Computed values

Crystal, Space group, System, Theory, Magnetic moment [μ_B/atom]
Gd3S2F4, "I4/mmm, tetragonal", +3% uniaxial strain along [001], PBEsol, 2.27